crystal & symmetry & case & functional & remark & result \\
\hline
cubic zirconium iridium boride (Zr$_2$Ir$_6$B) & Fm$\bar{3}$m, no. 225 & - & r2SCAN & - & mean Bader charge on zirconium atoms 1.91 e; mean Bader charge on iridium atoms -0.68 e; mean Bader charge on boron atoms 0.23 e \\
monoclinic La$_8$PdSn$_2$ intermetallic & C2/m, no. 12 & (0 0 1) facet, 12.9 Å thick layer & r2SCAN & - & work function 2.9 eV \\
tetragonal BiCu$_2$LaO$_2$Se$_2$ & P4mm, no. 99 & Zr substitutional on La (Zr$_{\mathrm{La}}$), in the growth regime where the defect forms most readily & r2SCAN with HSE06 band edges & further charges may be stable & E$_{form}$ (E$_F$ at midgap) 1.98 eV \\
monoclinic As$_2$CrLiO$_7$ & C2, no. 5 & - & r2SCAN+U & - & hole effective mass at 5° from the a axis 7.7 m0; b-axis hole effective mass 8.1 m0; m$_h$ at 5° to the (001) plane normal 30 m0 \\
rhombohedral strontium magnesium iridium oxide (Sr$_3$MgIrO$_6$) & R$\bar{3}$c, no. 167 & - & HSE06 & - & m$_h$* in the heaviest direction 3.6 m0; hole density-of-states effective mass 1.9 m0; effective density of states for holes at T = 300 K 6.4e+19 cm⁻³ \\
tetragonal silver magnesium titanium selenide (Ag$_2$MgTiSe$_4$) & I$\bar{4}$, no. 82 & - & r2SCAN and r2SCAN+rVV10 & signs depend on the cell's orientation & EO coefficient r41 -7.22 pm/V; EO coefficient r63 -5.96 pm/V; EO coefficient r13 1.34 pm/V; EO coefficient r51 1.27 pm/V \\
triclinic C$_{20}$H$_{44}$N$_4$NiO$_4$P$_2$S$_4$ & P$\bar{1}$, no. 2 & - & r2SCAN+rVV10 & - & distance to the convex hull 119 meV atom⁻¹; atomisation energy per atom 4.25 eV per atom; mass per unit volume 1.40 g/cm^3 \\
tetragonal CdGeS$_4$Tl$_2$ & I$\bar{4}$2m, no. 121 & - & HSE06 & - & cell volume per atom 26 Å³/atom \\
orthorhombic Hf$_2$PtAu intermetallic & Cmmm, no. 65 & - & revTPSS & doubtful: it includes the strain energy of another functional's geometry & formation energy from the elements -0.7 eV per atom \\
fcc Cu(111) deposited on orthorhombic Mg$_2$SiO$_4$(100) & - & - & r2SCAN+rVV10 & - & shortest distance across the interface 2.28 Å; dipole potential step across the interface 1.62 eV \\
rhombohedral rubidium copper magnesium fluoride (Rb$_2$Cu$_3$MgF$_{12}$) & R$\bar{3}$m, no. 166 & - & r2SCAN & - & formation energy from the elements -2.4 eV per atom \\
monoclinic gallium aluminum telluride (GaAlTe$_3$) & Cc, no. 9 & - & r2SCAN+rVV10 & - & formation energy from the elements -0.5 eV per atom \\